DFT-r2SCAN run on CaPd4Ga6 (P-6m2) finished: V/N = 17.0 Å^3/atom